A neutral native magnesium interstitial in Ca₃Mg₇Ag₄ (C2/m, No. 12) (42-atom host supercell) was studied in HSE06, where its D(E) averaged from about 0.4 eV below to about 0.4 eV above EF equals 0.445 states/eV per atom.

Within LDA, hafnium incorporated on the neptunium sublattice in rock-salt neptunium nitride (1 out of 16) is found to have a D(E) averaged from about 0.4 eV below to about 0.4 eV above EF of 1.933 states/eV per atom, a spin polarisation of the electronic states near the Fermi level of 65.55 %, a net spin magnetization integrated over the cell of 38.4 μB and a largest local magnetic moment (spin contribution) of 2.282 μB.

NbNi₂Al (P4/mmm, No. 123) was studied in HSEsol, where its D(E) averaged from about 0.4 eV below to about 0.4 eV above EF equals 0.465 states/eV per atom.

Within rev-vdW-DF2, Ba₃NiRu₂Ir₃As₆ (F222, No. 22) ((100) in-plane biaxial strain of +2.4%) is found to have a D(E) averaged from about 0.4 eV below to about 0.4 eV above EF of 0.612 states/eV per atom.

Within HSE06, NbW (Cmmm, No. 65) is found to have a D(E) averaged from about 0.4 eV below to about 0.4 eV above EF of 0.637 states/eV per atom.

A neutral rhodium-on-yttrium antisite in Y₂RhGa₆ (P3̄, No. 147) (27-atom host supercell) was studied in r²SCAN+SOC, where its D(E) averaged from about 0.4 eV below to about 0.4 eV above EF equals 0.436 states/eV per atom.

Within HSE06, zinc incorporated on the germanium sublattice in Hf₂Ti₂GeSi₇ (C2, No. 5) (1 out of 4) is found to have a D(E) averaged from about 0.4 eV below to about 0.4 eV above EF of 0.293 states/eV per atom.

A neutral tellurium vacancy defect (next to 1 Mo and 2 Zr) in a sheet of ZrMo₂Se₄Te₂ (27-atom host supercell) was studied in PBEsol, where its D(E) averaged from about 0.4 eV below to about 0.4 eV above EF equals 0.452 states/eV per atom.

A neutral palladium-on-copper antisite in Pd₂CuIn (I4/mmm, No. 139) (32-atom host supercell) was studied in PBEsol, where its D(E) averaged from about 0.4 eV below to about 0.4 eV above EF equals 0.277 states/eV per atom.

Within HSE06, a neutral La-on-Rh antisite in LaRhPF (P4/nmm) (32-atom cell) is found to have a D(E) averaged from about 0.4 eV below to about 0.4 eV above EF of 0.306 states/eV per atom.

Within r²SCAN, Ta3Mo2Cr3N4 (P4mm) is found to have a D(E) averaged from about 0.4 eV below to about 0.4 eV above EF of 0.309 states/eV per atom, a spin polarisation of the electronic states near the Fermi level of 5.58 % and a largest local magnetic moment (spin contribution) of 2.363 μB.

BaAu₃Ga (I4mm, No. 107) was studied in PBEsol, where its D(E) averaged from about 0.4 eV below to about 0.4 eV above EF equals 0.430 states/eV per atom.

Within N12, Ni₆AgCu (P1̄, No. 2) is found to have a D(E) averaged from about 0.4 eV below to about 0.4 eV above EF of 1.388 states/eV per atom, a spin polarisation of the electronic states near the Fermi level of -47.10 % and a largest local magnetic moment (spin contribution) of 0.463 μB.

Within PBEsol, a neutral platinum vacancy defect in RuPtNi₂Al₄ (P4mm, No. 99) (32-atom host supercell) is found to have a D(E) averaged from about 0.4 eV below to about 0.4 eV above EF of 0.415 states/eV per atom.

Phosphorus incorporated on the boron sublattice (next to 1 B and 2 C) in YB₂C (Pbam, No. 55) (1 out of 16) was studied in r²SCAN, where its D(E) averaged from about 0.4 eV below to about 0.4 eV above EF equals 0.211 states/eV per atom.

Nb₂Te (C2/m, No. 12) was studied in HSE06, where its D(E) averaged from about 0.4 eV below to about 0.4 eV above EF equals 0.471 states/eV per atom.